Calculations on ScY₂Cs₃Se₃S₃ (space group #8) with r2SCAN yield a cell volume V of 715.2 Å³ and a number of formula units Z of 2.

Calculations on Al₃BAs₂P₂ (space group #8) with PET-MAD-S 1.6 (machine-learned potential) yield a cell volume V of 309.2 Å³ and a number of formula units Z of 2.

With PET-MAD-S 1.6+D3(BJ) (machine-learned potential), we obtain for CuAu-ordered GaInSb₂ a cell volume V of 125.5 Å³, a number of atoms in the cell of 4 and a volume per atom of 31.38 Å³.

Calculations on YIrSn3 (space group I4mm) with r2SCAN yield a cell volume V (Z = 2) of 245.6 Å³.

With optB88-vdW, we obtain for CoAuS₂ (space group #13) a cell volume V of 136.6 Å³ and a number of formula units Z of 2.

Calculations on AlInCu₂Pt₂ (space group #187) with PET-OMat-S (machine-learned potential) yield a cell volume V of 89.67 Å³ and a number of formula units Z of 1.

Calculations on RhMoTa₆ (space group #65) with PBEsol yield a cell volume V of 266.8 Å³, a number of formula units Z of 2 and a volume per atom of 16.68 Å³.

Calculations on WVNbTa (space group #216) with r2SCAN yield a cell volume V (16 atoms) of 265.4 Å³.

Calculations on W₃Nb₂Ta (space group #12) with PBEsol yield a cell volume V (Z = 4) of 395.9 Å³.

Calculations on Cr2WHfN4 (space group P3m1) with PBEsol (remark: doubtful) yield a cell volume V of 149.6 Å³ and a number of formula units Z of 2.

With MACE-MPA-0 (machine-learned potential), we obtain for IrPtSi (space group #216) a cell volume V of 204.2 Å³ and a number of atoms in the cell of 12.

Calculations on TiTa2Al9 (space group Fmmm) with PBEsol yield a cell volume V (48 atoms) of 747.8 Å³.